paraelectric hexagonal GaYO₃, n-type carriers | HSE06 with spin–orbit coupling | maximum power factor per unit relaxation time (PF/τ) at 300 K 2.4 ×10¹⁰ W/(m K² s) | maximum power factor per unit relaxation time (PF/τ) at 600 K 7.0 ×10¹⁰ W/(m K² s) | maximum power factor per unit relaxation time (PF/τ) at 900 K 13 ×10¹⁰ W/(m K² s)
Al₃MoSc₂ in R3̄m | r2SCAN | Sc 3d orbital occupancy per atom 1.7 | occupied Sc 3d band center relative to the Fermi level -1.49 eV | Mo 4d orbital occupancy per atom 5.6 | occupied Mo 4d band center relative to the Fermi level -1.72 eV | Al 3p orbital occupancy per atom 2.4 | occupied Al 3p band center relative to the Fermi level -3.00 eV
PtPdLa₂ in Amm2 | r2SCAN | perceptual lightness L* 73 | color coordinate a* 6 | color parameter b* 2 | CIELAB chroma 7
MgTa2O6 in P42/mnm, -1.6% uniaxial strain along [110] | r2SCAN | strain-induced change in total energy 3.520 meV atom⁻¹ | uniaxial stress σ (positive in tension) -6.251 GPa
PtNa₂H₆ in Fm3̄m, Pt self-interstitial | HSE06 | acceptor ionization energy (−/0) 4.19 eV | (−/0) acceptor level below the conduction band 0.41 eV
lithium dysprosium tungstate in P2/c | r2SCAN | lithium electric field gradient (Vzz) 0.112 ×10²¹ V/m² | asymmetry parameter of the electric field gradient at Li 0.73 | magnitude of CQ(Li) 0.108 MHz | highest nuclear quadrupole resonance frequency of lithium 0.059 MHz | tungsten electric field gradient (Vzz) -24.9 ×10²¹ V/m² | asymmetry parameter of the electric field gradient at W 0.92
delafossite CuAlO2 in R-3m | HSE06+BSE (remark: doubtful: the reference from which the result counts may be unsound) | exciton binding energy (lowest direct state) 0.548 eV
rock-salt silver monobromide in Fm3̄m | r2SCAN with spin–orbit coupling (remark: The undoped crystal's own electrons and holes change the coefficient by 10 μV/K or more up to 10¹⁸ per cm³ at 900 K, and the second set's often at heavier doping and lower temperature too. Those values hang on the gap, and on giving electrons and holes the same relaxation time. r2SCAN usually makes a gap too narrow. HSE06 gives these bands a gap of 1.92 eV) | S_undoped(900 K) with DOS scattering -654 uV/K
RbNiPaSe3 in Cmcm | r2SCAN+rVV10 | average net Bader charge per Rb atom 0.81 e | average net Bader charge per Ni atom 0.14 e | average net Bader charge per Pa atom 2.05 e | average net Bader charge per Se atom -1.00 e
C₈H₆Cl₄CuN₄ in P2₁/c | r2SCAN+rVV10 | bulk modulus 18 GPa
Sm2ErGa2 in P4/mbm, (310) surface | r2SCAN | WF 3.31 eV
Cd₂Be₂Se₃S in Cm, in the Be₂Zn₂Se₃S lattice | AK13 | orientationally averaged electronic relative permittivity εr,∞ 5.513 | long-wavelength index of refraction (isotropic average) 2.348